Calculations on orthorhombic Al4 Ir1 Rh1 Y2 (Amm2, No. 38) with r²SCAN yield a 3p orbital population per Al atom (occupied states) of 2.2 and an occupied Al 3p band center relative to the Fermi level of -2.97 eV.
With r2SCAN+U, we obtain for trigonal Ba3 Bi2 Mn1 O9 (P-3m1, No. 164) a 3d orbital population per Mn atom (occupied states) of 4.9, an occupied Mn 3d band center relative to the Fermi level of -3.90 eV, a 2p orbital population per O atom (occupied states) of 5.1 and an occupied O 2p band center relative to the Fermi level of -2.85 eV.
Calculations on Y4CPS2 (P2/m) with r²SCAN yield a 4d orbital population per Y atom (occupied states) of 2.0, a 2p orbital population per C atom (occupied states) of 3.4, an occupied C 2p band center relative to the Fermi level of -1.98 eV, a 3p orbital population per P atom (occupied states) of 3.9, an occupied P 3p band center relative to the Fermi level of -3.19 eV and a 3p orbital population per S atom (occupied states) of 4.7.
Calculations on orthorhombic Ga5 Mg1 (Cmmm, No. 65) with r²SCAN yield a 4s orbital population per Ga atom (occupied states) of 1.3, an occupied Ga 4s band center relative to the Fermi level of -5.45 eV, a 4p orbital population per Ga atom (occupied states) of 2.0 and an occupied Ga 4p band center relative to the Fermi level of -4.19 eV.
With r2SCAN+rVV10, we obtain for BSeCl (C2/m) a 2p orbital population per B atom (occupied states) of 2.2, a 4p orbital population per Se atom (occupied states) of 4.2, a band center ε_4p − E_VBM of occupied Se states of -2.20 eV, a 3p orbital population per Cl atom (occupied states) of 5.2 and a band center ε_3p − E_VBM of occupied Cl states of -3.41 eV.
Calculations on CaAg4In2 (R-3m) with r²SCAN yield a 4d orbital population per Ag atom (occupied states) of 9.8, an occupied Ag 4d band center relative to the Fermi level of -4.98 eV, a 5s orbital population per In atom (occupied states) of 1.5, an occupied In 5s band center relative to the Fermi level of -5.59 eV, a 5p orbital population per In atom (occupied states) of 2.7 and an occupied In 5p band center relative to the Fermi level of -2.31 eV.
Calculations on monoclinic C10H6Cd2O10 (C2/c, No. 15) with r2SCAN+rVV10 yield a 4d orbital population per Cd atom (occupied states) of 10, a band center ε_4d − E_VBM of occupied Cd states of -6.15 eV, a 1s orbital population per H atom (occupied states) of 0.5, a band center ε_1s − E_VBM of occupied H states of -6.06 eV, a 2p orbital population per C atom (occupied states) of 2.4 and a band center ε_2p − E_VBM of occupied C states of -4.94 eV.
With r2SCAN+rVV10, we obtain for monoclinic Bi1 Pu2 Rb3 Se6 (C2/m, No. 12) a 5f orbital population per Pu atom (occupied states) of 5.3, a band center ε_5f − E_VBM of occupied Pu states of -0.59 eV, a 4p orbital population per Se atom (occupied states) of 4.7 and a band center ε_4p − E_VBM of occupied Se states of -2.31 eV.
With r²SCAN, we obtain for monoclinic Ba8 Bi4 O17 (Cm, No. 8) a 2p orbital population per O atom (occupied states) of 5.2 and a band center ε_2p − E_VBM of occupied O states of -2.24 eV.
With r2SCAN+rVV10, we obtain for triclinic C4H7N5O (P-1, No. 2) a 2p orbital population per N atom (occupied states) of 3.7 and a band center ε_2p − E_VBM of occupied N states of -5.29 eV.
Calculations on monoclinic As2 Mo1 O7 (P2_1/c, No. 14) with r2SCAN+U+rVV10 yield a 2p orbital population per O atom (occupied states) of 4.8 and a band center ε_2p − E_VBM of occupied O states of -3.20 eV.
With r2SCAN+rVV10, we obtain for Pb2CdBr6 (P-3) a 6s orbital population per Pb atom (occupied states) of 2.0, a band center ε_6s − E_VBM of occupied Pb states of -6.41 eV, a 6p orbital population per Pb atom (occupied states) of 1.4, a 4d orbital population per Cd atom (occupied states) of 10, a band center ε_4d − E_VBM of occupied Cd states of -7.33 eV and a 4p orbital population per Br atom (occupied states) of 5.5.
With r²SCAN, we obtain for NbRh2Zn (Pmmn) a 4d orbital population per Nb atom (occupied states) of 4.2, an occupied Nb 4d band center relative to the Fermi level of -3.07 eV, a 4d orbital population per Rh atom (occupied states) of 8.4, an occupied Rh 4d band center relative to the Fermi level of -2.97 eV, a 3d orbital population per Zn atom (occupied states) of 9.9 and an occupied Zn 3d band center relative to the Fermi level of -7.42 eV.
Calculations on elpasolite Cs2NaScCl6 with r2SCAN+rVV10 yield a 5p orbital population per Cs atom (occupied states) of 6.0, a band center ε_5p − E_VBM of occupied Cs states of -5.75 eV, a 3d orbital population per Sc atom (occupied states) of 1.5, a 3p orbital population per Cl atom (occupied states) of 5.6 and a band center ε_3p − E_VBM of occupied Cl states of -1.15 eV.
With r²SCAN, we obtain for hexagonal B1 Ca1 Ni3 Pt1 (P6/mmm, No. 191) a 3d orbital population per Ni atom (occupied states) of 8.9, an occupied Ni 3d band center relative to the Fermi level of -1.92 eV, a 5d orbital population per Pt atom (occupied states) of 9.2, an occupied Pt 5d band center relative to the Fermi level of -2.92 eV, a 2p orbital population per B atom (occupied states) of 2.8 and an occupied B 2p band center relative to the Fermi level of -4.27 eV.
With r²SCAN, we obtain for monoclinic O6 Pb1 Rh2 Tl2 (C2/m, No. 12) a 6s orbital population per Tl atom (occupied states) of 1.7, a band center ε_6s − E_VBM of occupied Tl states of -4.68 eV, a 6p orbital population per Tl atom (occupied states) of 0.7, a band center ε_6p − E_VBM of occupied Tl states of -4.53 eV, a 6s orbital population per Pb atom (occupied states) of 1.2 and a band center ε_6s − E_VBM of occupied Pb states of -6.95 eV.
With r²SCAN, we obtain for Ba2Zn4SnGe3 (P-4m2) a 5p orbital population per Sn atom (occupied states) of 3.4, an occupied Sn 5p band center relative to the Fermi level of -2.90 eV, a 4s orbital population per Ge atom (occupied states) of 1.7, an occupied Ge 4s band center relative to the Fermi level of -8.38 eV, a 4p orbital population per Ge atom (occupied states) of 3.9 and an occupied Ge 4p band center relative to the Fermi level of -2.54 eV.
Calculations on monoclinic As1 F8 H2 K1 (C2/m, No. 12) with r²SCAN yield a 3p orbital population per K atom (occupied states) of 6.0, a band center ε_3p − E_VBM of occupied K states of -8.86 eV, a 4s orbital population per As atom (occupied states) of 0.6, a band center ε_4s − E_VBM of occupied As states of -8.24 eV, a 4p orbital population per As atom (occupied states) of 0.9 and a band center ε_4p − E_VBM of occupied As states of -4.44 eV.
With r2SCAN+rVV10, we obtain for tetragonal In1 La1 Sb2 (P4/mmm, No. 123) a 5d orbital population per La atom (occupied states) of 2.3, an occupied La 5d band center relative to the Fermi level of -3.12 eV, a 4f orbital population per La atom (occupied states) of 0.3, an occupied La 4f band center relative to the Fermi level of -1.23 eV, a 5s orbital population per In atom (occupied states) of 1.4 and an occupied In 5s band center relative to the Fermi level of -4.92 eV.
Calculations on In3Ga5O12 (Ia-3d) with r²SCAN yield a 5s orbital population per In atom (occupied states) of 0.6, a band center ε_5s − E_VBM of occupied In states of -4.41 eV, a 5p orbital population per In atom (occupied states) of 0.7, a band center ε_5p − E_VBM of occupied In states of -2.74 eV, a 4s orbital population per Ga atom (occupied states) of 0.5 and a band center ε_4s − E_VBM of occupied Ga states of -5.21 eV.
With r²SCAN, we obtain for Mg6GaBi (Amm2) a 6p orbital population per Bi atom (occupied states) of 4.4 and an occupied Bi 6p band center relative to the Fermi level of -3.35 eV.
With r2SCAN+U, we obtain for tetragonal Cr1 Mo1 O4 (I4_1md, No. 109) a 3d orbital population per Cr atom (occupied states) of 4.0, a band center ε_3d − E_VBM of occupied Cr states of -2.66 eV, a 4d orbital population per Mo atom (occupied states) of 3.5, a band center ε_4d − E_VBM of occupied Mo states of -4.57 eV, a 2p orbital population per O atom (occupied states) of 4.9 and a band center ε_2p − E_VBM of occupied O states of -4.02 eV.
Calculations on Sr2MgIr3Sn4 (P-4m2) with r²SCAN yield a 5d orbital population per Ir atom (occupied states) of 8.3, an occupied Ir 5d band center relative to the Fermi level of -2.35 eV, a 5s orbital population per Sn atom (occupied states) of 1.5, an occupied Sn 5s band center relative to the Fermi level of -7.82 eV, a 5p orbital population per Sn atom (occupied states) of 3.1 and an occupied Sn 5p band center relative to the Fermi level of -3.04 eV.
With r²SCAN, we obtain for tetragonal Ca2 In1 Pd4 Si3 (P-4m2, No. 115) a 4d orbital population per Pd atom (occupied states) of 9.3, an occupied Pd 4d band center relative to the Fermi level of -3.83 eV, a 5s orbital population per In atom (occupied states) of 1.2, an occupied In 5s band center relative to the Fermi level of -6.01 eV, a 5p orbital population per In atom (occupied states) of 2.3 and an occupied In 5p band center relative to the Fermi level of -3.38 eV.
With r²SCAN, we obtain for orthorhombic Ag1 Al1 Na2 P2 (Ibam, No. 72) a 4d orbital population per Ag atom (occupied states) of 9.8, a band center ε_4d − E_VBM of occupied Ag states of -4.57 eV, a 3p orbital population per Al atom (occupied states) of 1.9, a 3p orbital population per P atom (occupied states) of 4.3 and a band center ε_3p − E_VBM of occupied P states of -2.51 eV.
With r²SCAN, we obtain for orthorhombic Ca1 Co1 N4 Nb2 (Cmcm, No. 63) a 3d orbital population per Co atom (occupied states) of 7.5, an occupied Co 3d band center relative to the Fermi level of -3.12 eV, a 4d orbital population per Nb atom (occupied states) of 3.2, an occupied Nb 4d band center relative to the Fermi level of -4.55 eV, a 2p orbital population per N atom (occupied states) of 4.2 and an occupied N 2p band center relative to the Fermi level of -4.75 eV.
Calculations on tetragonal Cs4 Li1 Np3 O12 (I4/mmm, No. 139) with r2SCAN+U yield a 2p orbital population per O atom (occupied states) of 4.6 and a band center ε_2p − E_VBM of occupied O states of -1.98 eV.
With r2SCAN+rVV10, we obtain for monoclinic As1 Sb3 Sn2 Zn2 (C2, No. 5) a 3d orbital population per Zn atom (occupied states) of 10, a band center ε_3d − E_VBM of occupied Zn states of -7.38 eV, a 5s orbital population per Sn atom (occupied states) of 1.4, a band center ε_5s − E_VBM of occupied Sn states of -8.14 eV, a 5p orbital population per Sn atom (occupied states) of 2.4 and a 5s orbital population per Sb atom (occupied states) of 1.7.
Calculations on rhombohedral Ir1 La2 Ru3 (R-3m, No. 166) with r²SCAN yield a 5d orbital population per La atom (occupied states) of 2.3, an occupied La 5d band center relative to the Fermi level of -2.49 eV, a 4f orbital population per La atom (occupied states) of 0.2, an occupied La 4f band center relative to the Fermi level of -1.55 eV, a 4d orbital population per Ru atom (occupied states) of 7.2 and an occupied Ru 4d band center relative to the Fermi level of -2.14 eV.
Calculations on Ba2MgPoO6 (Fm-3m) with r²SCAN yield a 5p orbital population per Ba atom (occupied states) of 5.9, a band center ε_5p − E_VBM of occupied Ba states of -10.27 eV, a 6p orbital population per Po atom (occupied states) of 1.3, a band center ε_6p − E_VBM of occupied Po states of -4.56 eV, a 2p orbital population per O atom (occupied states) of 5.2 and a band center ε_2p − E_VBM of occupied O states of -1.66 eV.
Calculations on triclinic C22H24CuN6O10 (P-1, No. 2) with r2SCAN+rVV10 yield a 2p orbital population per C atom (occupied states) of 2.5, a band center ε_2p − E_VBM of occupied C states of -5.69 eV, a 2p orbital population per O atom (occupied states) of 4.8 and a band center ε_2p − E_VBM of occupied O states of -3.81 eV.
With r2SCAN+rVV10, we obtain for AgSnTeSe (R-3m) a 4d orbital population per Ag atom (occupied states) of 9.8, an occupied Ag 4d band center relative to the Fermi level of -4.31 eV, a 5s orbital population per Sn atom (occupied states) of 1.7, an occupied Sn 5s band center relative to the Fermi level of -6.53 eV, a 5p orbital population per Sn atom (occupied states) of 2.0 and a 5s orbital population per Te atom (occupied states) of 1.8.